Simulation summary

crystal  space group  method  result
ScTiN2  P4/mmm  r2SCAN meta-GGA  unscreened intraband plasma energy 5.91 eV; smallest principal Drude plasma energy ħω_p 5.83 eV; energy of the lowest plasmon mode 1.87 eV; photon-energy span of the clear window above the plasmon 0.00 eV; solar absorptance of an opaque sample 46 %; luminous transmittance of a 10 nm thick film 71 %
AgZnGa2  Pmna  r2SCAN meta-GGA  unscreened intraband plasma energy 7.93 eV; smallest principal Drude plasma energy ħω_p 7.42 eV; energy of the lowest plasmon mode 12.14 eV; plasmonic FOM (−Re ε/Im ε) at 633 nm 1.1; solar absorptance of an opaque sample 20 %; luminous transmittance of a 10 nm thick film 12 %
CoNiPd6  P4/mmm  r2SCAN meta-GGA  unscreened intraband plasma energy 5.95 eV; smallest principal Drude plasma energy ħω_p 5.84 eV; energy of the lowest plasmon mode 7.72 eV; plasmonic FOM (−Re ε/Im ε) at 633 nm 0.77; solar absorptance of an opaque sample 27 %; luminous transmittance of a 10 nm thick film 22 %
CoRh2Zn  Fm-3m  r2SCAN meta-GGA  unscreened intraband plasma energy 5.14 eV; plasmonic FOM (−Re ε/Im ε) at 633 nm 0.36; solar absorptance of an opaque sample 35 %; luminous transmittance of a 10 nm thick film 18 %; mean imaginary dielectric constant ε₂ due to interband transitions at wavelengths of 800 to 2500 nm 39
GdFe2Si2  I4/mmm  r2SCAN meta-GGA  unscreened intraband plasma energy 3.96 eV; smallest principal Drude plasma energy ħω_p 3.51 eV; energy of the lowest plasmon mode 16.73 eV; solar absorptance of an opaque sample 49 %; luminous transmittance of a 10 nm thick film 31 %; width of the photon-energy range with hyperbolic dispersion 0.00 eV
YScMg2  Fm-3m  r2SCAN meta-GGA  unscreened intraband plasma energy 3.48 eV; smallest principal Drude plasma energy ħω_p 3.42 eV; energy of the lowest plasmon mode 11.64 eV; plasmonic FOM (−Re ε/Im ε) at 633 nm 0.26; solar absorptance of an opaque sample 44 %; luminous transmittance of a 10 nm thick film 31 %